First-principles data

Task: estimate the r²SCAN result for MnZnGe (Amm2).
Answer: net moment 0.00 μB/formula unit

Q: What does PBE give for Sc2Ni (I4/mcm)?
A: The net moment is 0.00 μB/formula unit.

Q: What does RPBE give for WMoCo6 (P4/mmm) (remark: another spin order may be lower)?
A: The net moment is 1.66 μB/formula unit.

Task: estimate the r²SCAN result for Y6TeO12 (R-3).
Answer: net moment 0.00 μB/formula unit

Task: estimate the r2SCAN+U result for Ra2MnPuO6 (Fmmm).
Answer: net moment 0.00 μB/formula unit

Q: What does PBEsol give for TiVO4 (Pmmm) (remark: another spin order may be lower)?
A: The net moment is 1.00 μB/formula unit.

Task: estimate the PBE+U result for SrFe3O4 (R-3c).
Answer: net moment 0.00 μB/formula unit

Q: What does r²SCAN give for Sc4ZrPd (P4/mmm)?
A: The net moment is 0.00 μB/formula unit.

Q: What does r²SCAN give for Fe4Ni3Mn (Pmmm) (remark: another spin order may be lower)?
A: The net moment is 17.10 μB/formula unit.

Q: What does r²SCAN give for K5Sr4Ta5Tc4O27 (P4/mmm)?
A: The net moment is 0.00 μB/formula unit.

Q: What does LDA give for Mn5FeCo4 (P4/mmm)?
A: The net moment is 18.73 μB/formula unit.

Q: What does PBEsol give for Co3Ni5 (Cmmm)?
A: The net moment is 8.15 μB/formula unit.

Task: estimate the HSE06 result for pyrochlore Y2Ge2O7.
Answer: net moment 0.00 μB/formula unit

Q: What does r2SCANh give for LiCuBeS2 (C2/m)?
A: The net moment is 0.00 μB/formula unit.

Task: estimate the r2SCAN+rVV10 result for MnFeCoSi (F-43m).
Answer: net moment 4.0 μB/formula unit

Task: estimate the r²SCAN result for Co2Au6Ni (Fmmm) (remark: another spin order may be lower).
Answer: net moment 4.35 μB/formula unit

Task: estimate the r2SCAN+rVV10 result for HgGa2Si6Se2 (R-3m).
Answer: net moment 0.00 μB/formula unit

Q: What does vdW-DF-cx give for Ta2FeCoNi4 (Cmmm) (remark: another spin order may be lower)?
A: The net moment is 2.28 μB/formula unit.

Q: What does r²SCAN give for MnTi3N4 (I4/mmm) (remark: the magnetic order is undecided)?
A: The net moment is 3.41 μB/formula unit.

Q: What does r²SCAN give for Y4AlN3 (P63/mmc)?
A: The net moment is 0.00 μB/formula unit.

Task: estimate the r2SCANh result for Ti10SiO22 (C2).
Answer: net moment 0.00 μB/formula unit

Task: estimate the r²SCAN result for PuBO3 (P21/m).
Answer: net moment 5.0 μB/formula unit

Q: What does r²SCAN give for Sr3Ag4Sn4 (Immm)?
A: The net moment is 0.00 μB/formula unit.

Task: estimate the PBE result for MnFeAs (F-43m).
Answer: net moment 2.00 μB/formula unit